DFT results

At the PET-OMat-S (machine-learned potential) level, Gd3GaC [Pm-3m] shows a lowest optical phonon at the zone centre (negative if imaginary) of 61.65 cm⁻¹.

According to DFT (r2SCAN), hexagonal AgCoS2 [P6_3/mmc, no. 194] has a highest phonon frequency of 415 cm-1, a mean phonon frequency of 247 cm-1, a Debye temperature of the mean phonon frequency of 473 K, a widest phonon gap of 0 cm-1, a zero point energy of 45.9 meV/atom and an isochoric specific heat at 298 K of 0.376 J/(g K).

At the G0W0 from r²SCAN level, tetragonal BaCaTi2O6 [I4mm, no. 107] shows a calculated band gap by G0W0 of 3.88 eV.

At the r²SCAN+U+rVV10 shifted to the HSE06 gap level, CsCrH2F6 [C2/c] shows an onset of direct absorption at 1 per μm of 5.62 eV, a calculated onset above band gap of 0.33 eV, an onset of direct absorption at 10 per μm of 8.42 eV, a direct absorption at 589 nm of 0.00 per μm and an efficiency of an ideal solar cell 0.5 μm thick by direct absorption of 0.0 %.

At the HISS level, TiV4Mo [Cmmm] shows a density of states within about 0.2 eV of the Fermi level of 0.722 states/eV per atom.

According to DFT (PBEsol), monoclinic Ta4W4Mo3(100) [C2/m, no. 12] (14.3 Å thick) has a work function of 3.90 eV.

At the DFT (PBEsol) level, monoclinic RbCsAgAu3P2 [Cm, no. 8] shows a longitudinal speed of sound in a polycrystal of 2.533 km/s, a transverse speed of sound in a polycrystal of 0.922 km/s and an elastic Debye temperature of 98.69 K.

At the r²SCAN shifted to the HSE06 gap level, orthorhombic KMgAlF6 [Imma, no. 74] shows an onset of direct absorption at 1 per μm of 9.13 eV, a calculated onset above band gap of 0.41 eV, an onset of direct absorption at 10 per μm of 10.04 eV, a direct absorption at 589 nm of 0.00 per μm and an efficiency of an ideal solar cell 0.5 μm thick by direct absorption of 0.0 %.